## KRbLi2Te2 in P4mm
r²SCAN results
mean electronic relative permittivity: 4.093
long-wavelength refractive index (mean over directions): 2.023
birefringence (extraordinary less ordinary index): -0.069